Simulation summary

At the G0W0 with the Bethe-Salpeter equation (from r²SCAN) level, Lu2O3 in R-3c shows a calculated optical energy gap from BSE on top of G0W0 of 6.02 eV, a lowest direct exciton energy (G0W0+BSE) of 6.02 eV and a calculated electron–hole binding energy counted in the optical gap E_opt of 0.38 eV. In experiments on Lu2O3 (cubic, Ia-3), the band gap is 5.8 eV.